Sc2ZnAl2 [P4/mbm, No. 127] by PET-OMat-S (machine-learned potential) → shear modulus (Hill average) 50.15 GPa, Young's modulus (Hill average) 123.5 GPa, elastic constant C11 118.5 GPa, elastic constant C12 66.92 GPa, elastic constant C13 45.52 GPa, elastic constant C33 136.7 GPa
NbCuAl [Imma, No. 74] by MACE-MPA-0 (machine-learned potential) → shear modulus (Hill average) 79.54 GPa, Young's modulus (Hill average) 199.7 GPa, Poisson's ratio (Hill average) 0.255, longitudinal speed of sound in a polycrystal 5.924 km/s, transverse speed of sound in a polycrystal 3.396 km/s, elastic Debye temperature 458.3 K
Zr4N4BrClI2 [Aem2, No. 39] by PET-OMat-S+D3(BJ) (machine-learned potential) → shear modulus (Hill average) 21.90 GPa, Young's modulus (Hill average) 54.69 GPa, highest zone-centre vibration of the computed cell 749.0 cm⁻¹, energy relative to the Fmm2 order -4.052 meV/atom, Poisson's ratio (Hill average) 0.249
BaYLiSe3 [Cmcm, No. 63] by MACE-MPA-0 (machine-learned potential) → shear modulus (Hill average) 19.30 GPa, Young's modulus (Hill average) 50.10 GPa, Poisson's ratio (Hill average) 0.298, longitudinal speed of sound in a polycrystal 3.736 km/s, transverse speed of sound in a polycrystal 2.004 km/s, elastic Debye temperature 221.9 K
GaBNAs [Amm2] by PET-OMat-S+D3(BJ) (machine-learned potential) → shear modulus (Hill average) 26.89 GPa, Young's modulus (Hill average) 73.19 GPa, Poisson's ratio (Hill average) 0.361, longitudinal speed of sound in a polycrystal 5.384 km/s, transverse speed of sound in a polycrystal 2.514 km/s, elastic Debye temperature 330.8 K
Sc2MnNbO7 [Cm] by DFT-PBEsol → shear modulus (Hill average) 44.04 GPa, Young's modulus (Hill average) 117.5 GPa, largest spin moment on one atom 3.071 μB, Poisson's ratio (Hill average) 0.334, longitudinal speed of sound in a polycrystal 6.666 km/s, transverse speed of sound in a polycrystal 3.330 km/s
Sc3Ni2Cd [P4/mmm] by SevenNet-l3i5 (machine-learned potential) → shear modulus (Hill average) 24.83 GPa, Young's modulus (Hill average) 67.88 GPa, elastic constant C11 133.5 GPa, elastic constant C12 69.03 GPa, elastic constant C13 70.21 GPa, elastic constant C33 93.41 GPa
PdNi12Ag3 [P4/mmm, No. 123] by PET-OMat-S (machine-learned potential) → shear modulus (Hill average) 69.91 GPa, Young's modulus (Hill average) 184.8 GPa, elastic constant C11 227.9 GPa, elastic constant C12 145.0 GPa, elastic constant C13 145.1 GPa, elastic constant C33 226.9 GPa